formula	space group	case	method	result
MgTlO6I	P312	at 8 gigapascals	PBEsol	lowest zone-center optical phonon frequency (negative if imaginary) 79.40 cm^-1
Sr2MnSn2O8	C2/m	-	r2SCAN+U	largest sphere-integrated spin magnetic moment 2.68 Bohr magnetons
MgCu2SiSe3Te(010) surface	Cm	8.2 Å thick film	HISS	calculated minimum vertical band gap 2.947 eV
KCdSbBrCl5	P1	-	PBEsol	lowest zone-center optical phonon frequency (negative if imaginary) 29.03 cm^-1; orientationally averaged electronic relative permittivity εr,∞ 3.389; n_avg (long-wavelength limit, mean over directions) 1.841